Crystal & Space group & Case & Functional & Remark & Result & experimental value \\
\hline
LaRhPb & P-62m & - & DFT-r2SCAN & - & density 10.35 g/cm³; cohesive energy 4.83 eV/atom; states at Fermi level 0.95 per eV per atom & - \\
PbO2 & P-3m1, #164 & - & DFT-r2SCAN & - & electronic permittivity by r2SCAN 5.93 & PbO2 (rutile type, P42/mnm): electronic permittivity = 6.76 (from n squared) \\
Ba4SrTl2Bi & I4/mcm, #140 & - & r2SCAN+rVV10 & - & density 6.27 g/cm³; energy above competing phases 3 meV/atom; cohesive energy 2.94 eV/atom; states at Fermi level 0.33 per eV per atom & - \\
TiSiO4 & P-421m & - & DFT-PBE & - & mean electronic relative permittivity 5.890; long-wavelength refractive index (mean over directions) 2.427 & - \\
KSnSbAs2 & R3m, #160 & - & DFT-HSE06 & - & volume 29 Å³/atom & - \\
Zn6Te2S3Se & Pmm2, #25 & - & Stillinger-Weber (force field) & - & shear modulus (Hill average) 31.10 GPa; Young's modulus (Hill average) 83.47 GPa; highest zone-centre vibration of the computed cell 440.1 cm⁻¹; energy of mixing from Zn6S5Se and Zn6Te5Se in the P-4m2 structure 32.10 meV/atom & - \\
wurtzite ZnO & - & - & an optimally tuned hybrid (PBE-based) & - & tuned share of exact exchange at short range 26.7 %; spread of the Wannier function that it's tuned on 0.99 Å² & - \\
Li2BaSnSe4 & I-42m & - & an optimally tuned hybrid (PBE-based, with a spin-orbit correction) & - & calculated excess of the least direct gap over the band gap, by the optimally tuned hybrid 0.00 eV & - \\
B2 ScAu & - & - & optB88-vdW & - & density of states within about 0.2 eV of the Fermi level 0.759 states/eV per atom; mean Fermi velocity 5.051 10⁵ m/s & - \\
Zn3Fe2O6 & R3m & - & r2SCAN+U & - & net moment 0.0 μB/atom & - \\
KMn2P2 & P-3m1, #164 & - & DFT-r2SCAN & - & largest atomic moment 3.61 μB; magnetisation 0.00 T; size of the spin polarisation at Fermi level 0.0 %; lead of parallel spins over the best other order -246 meV per magnetic atom & - \\
double perovskite Ba2CaMoO6 & - & - & an independent-particle absorption spectrum (r2SCAN, shifted to HSE06's gap) & - & birefringence at 589 nm 0.000; refractive index at 589 nm 2.22; calculated height of the onset of absorption above the band gap 0.41 eV & - \\
BaCuScTeS2 & Cmcm & - & DFT-HSE06 & - & calculated least direct gap 1.04 eV & - \\
LiSbS2 & Fdd2, #43 & - & DFT-HSE06 & - & calculated band gap 0.9 eV & - \\
β-brass (CuZn) & - & under biaxial strain of +2% in the (111) plane & SevenNet-0 (machine-learned potential) & without LO-TO splitting & top optical phonon 193 cm-1 & - \\
Ni2P & Fm-3m & (111) surface, no spin & DFT-PBE & - & work function 4.3 eV & - \\
2H-AgAlO2 & - & - & r2SCAN0 & - & calculated smallest direct gap 5.190 eV & - \\
UNb2B4 & Immm, #71 & - & DFT-r2SCAN & - & largest atomic moment 1.25 μB; magnetisation 0.00 T; size of the spin polarisation at Fermi level 0.0 %; lead of parallel spins over the best other order -52 meV per magnetic atom & - \\
dhcp La & P63/mmc, #194 & - & PET-OMAD-S (machine-learned potential) & doubtful: it relaxed to a cell whose proportions differ from the given one's by over 8% & lowest optical phonon at the zone centre (negative if imaginary) -40.13 cm⁻¹ & - \\
chalcopyrite GaAlP2 & - & - & PET-OMAD-S (machine-learned potential) & - & shear modulus (Hill average) 43.76 GPa; Young's modulus (Hill average) 111.2 GPa; elastic constant C11 119.9 GPa; elastic constant C12 60.76 GPa; elastic constant C13 61.05 GPa; elastic constant C33 119.9 GPa & - \\
theta-TaN & P-6m2 & +1.5% uniaxial strain along [1-100] & DFT-PBEsol & - & lowest optical phonon at the zone centre (negative if imaginary) 516.5 cm⁻¹ & - \\
Lu4Os3Ga5 & Amm2, #38 & - & DFT-PBE & - & density 12.53 g/cm³; energy above competing phases -8 meV/atom; cohesive energy 5.08 eV/atom; states at Fermi level 0.64 per eV per atom & - \\
Na3TlCl4 & Pm-3m & - & DFT-r2SCAN & - & density 3.27 g/cm³; energy above competing phases 79 meV/atom & - \\
AuAgLi2 & Fm-3m, #225 & - & PET-OMAD-S (machine-learned potential) & without LO-TO splitting & top optical phonon 407 cm-1 & - \\
TaMo3Be8 & P3m1, #156 & - & DFT-r2SCAN & - & energy of formation -0.3 eV/atom & - \\
TiCu4Ag & F-43m, #216 & - & DFT-r2SCAN & - & density 8.62 g/cm³; energy above competing phases 42 meV/atom; cohesive energy 3.89 eV/atom; states at Fermi level 0.82 per eV per atom & - \\
TlAg5CdSe4 & Cm, #8 & - & r2SCAN+rVV10 & - & static permittivity 28 & - \\
Bi2BrI5 & Cm, #8 & two-dimensional structure, 1 ML & PBE+D3(BJ) & - & cleavage energy 0.2 J/m2 & - \\
hexagonal close-packed Mg & - & under 8 GPa & DFT-r2SCAN & - & phonon-limited resistivity at 300 K 3 μΩ cm & Mg (hexagonal, P63/mmc) at ambient pressure: resistivity = 4.45 μΩ cm (298 K) \\
Be4In5Ir3S16 & R-3m, #166 & - & r2SCANh & - & net moment 0.0 μB/atom & - \\
BaSrHfO4 & Pnma, #62 & - & HSEsol & - & energy of formation -3.3 eV/atom & - \\
LiV3O4 & I4/mmm & - & r2SCAN+rVV10 & - & calculated least direct gap 0.21 eV & - \\